At the r²SCAN level, cesium sodium indium fluoride (CsNaIn<sub>2</sub>F<sub>6</sub>) (space group Pc, No. 7) shows a K<sub>0</sub> of 37 GPa.